DFT results

Crystal	Symmetry	Method	Atomisation energy per atom including spin-orbit effects [eV per atom]
rhombohedral O3PtZn	R-3	r2SCAN meta-GGA	4.06
triclinic C13H21Cl2Ir	P-1	r²SCAN+rVV10	4.46
monoclinic Ca3HfNa2O6	C2/m	r2SCAN meta-GGA	5.62
monoclinic F8Na2PtRb	P2/m	r2SCAN meta-GGA	3.49
monoclinic Hf2N2O	C2/m	r2SCAN meta-GGA	7.28